DFT results

HfRu4VN6 [P3m1] / PBEsol+DMFT / electronic specific heat coefficient Cel/T 11.84 mJ/(mol K²)
Li3TaO4 [P2/c] / r2SCAN meta-GGA / S_vib(50 K) 6.4 J/(mol K) / S_vib(100 K) 25.6 J/(mol K) / S_vib(200 K) 82.4 J/(mol K) / S_vib(298 K) 135.2 J/(mol K) / S_vib(600 K) 254.4 J/(mol K) / S_vib(1000 K) 351.2 J/(mol K)
CrW3Si8 [C222] / PBEsol+DMFT / electronic specific heat coefficient Cel/T 6.96 mJ/(mol K²)
CH6N2 [P21/c] / r2SCAN+rVV10 / S_vib(50 K) 10.8 J/(mol K) / S_vib(100 K) 30.6 J/(mol K) / S_vib(200 K) 64.8 J/(mol K) / S_vib(298 K) 90.9 J/(mol K) / S_vib(600 K) 158.4 J/(mol K) / S_vib(1000 K) 230.4 J/(mol K)
Sc3TlB [Pm-3m] / r2SCAN meta-GGA / S_vib(50 K) 21.5 J/(mol K) / S_vib(100 K) 59.5 J/(mol K) / S_vib(200 K) 118.5 J/(mol K) / S_vib(298 K) 161.0 J/(mol K) / S_vib(600 K) 242.5 J/(mol K) / S_vib(1000 K) 305.0 J/(mol K)
NiFe(BO3)2 [R-3] / r2SCAN+U / energy above hull (E_hull) 51 meV per atom / D(EF) 0.17 per eV per atom / Sommerfeld constant without mass enhancement 4.1 mJ/(mol K²) / mass density 4.38 g/cm^3
CaHf3N4 [P63/mmc] / r2SCAN meta-GGA / energy above hull (E_hull) 25 meV per atom / cohesion energy 6.89 eV/atom / D(EF) 0.19 per eV per atom / Sommerfeld constant without mass enhancement 3.60 mJ/(mol K²) / mass density 10.71 g/cm^3 / formation energy per atom including spin-orbit coupling -1.846 eV/atom
Pt7InAs2 [I4/mmm] / r2SCAN meta-GGA / energy above hull (E_hull) 57 meV per atom / cohesion energy 5.11 eV/atom / D(EF) 0.28 per eV per atom / Sommerfeld constant without mass enhancement 6.6 mJ/(mol K²) / mass density 16.25 g/cm^3 / formation energy per atom including spin-orbit coupling -0.272 eV/atom
TaCoNi [I4mm] / PBEsol+DMFT / electronic specific heat coefficient Cel/T 8.571 mJ/(mol K²)
Nb3WMo [C2/m] / r2SCAN meta-GGA / energy above hull (E_hull) 20 meV per atom / cohesion energy 6.64 eV/atom / D(EF) 0.73 per eV per atom / Sommerfeld constant without mass enhancement 8.55 mJ/(mol K²) / mass density 10.92 g/cm^3 / formation energy per atom including spin-orbit coupling -0.058 eV/atom
Tb4RhIn [F-43m] / r2SCAN meta-GGA / energy above hull (E_hull) 0.0 meV per atom / D(EF) 0.56 per eV per atom / Sommerfeld constant without mass enhancement 7.92 mJ/(mol K²) / mass density 8.92 g/cm^3
RhCuSi [P4/nmm] / r2SCAN meta-GGA / energy above hull (E_hull) 35 meV per atom / cohesion energy 5.20 eV/atom / D(EF) 0.13 per eV per atom / Sommerfeld constant without mass enhancement 0.90 mJ/(mol K²) / mass density 8.58 g/cm^3
ZnCoF6 [R-3] / r2SCAN+U / S_vib(50 K) 11.2 J/(mol K) / S_vib(100 K) 43.2 J/(mol K) / S_vib(200 K) 113.6 J/(mol K) / S_vib(298 K) 172.0 J/(mol K) / S_vib(600 K) 296.0 J/(mol K) / S_vib(1000 K) 393.6 J/(mol K)
EuNi9In2 [P4/mbm] / r2SCAN meta-GGA / energy above hull (E_hull) 13 meV per atom / cohesion energy 4.22 eV/atom / D(EF) 0.81 per eV per atom / Sommerfeld constant without mass enhancement 22.9 mJ/(mol K²) / mass density 9.24 g/cm^3
Ba5Pd3 [C2/m] / r2SCAN meta-GGA / energy above hull (E_hull) 48 meV per atom / cohesion energy 3.25 eV/atom / D(EF) 0.62 per eV per atom / Sommerfeld constant without mass enhancement 11.76 mJ/(mol K²) / mass density 5.67 g/cm^3
ErFe2Si2 [I4/mmm], under biaxial strain of +2% in the (001) plane / PBEsol+DMFT / electronic specific heat coefficient Cel/T 12.130 mJ/(mol K²)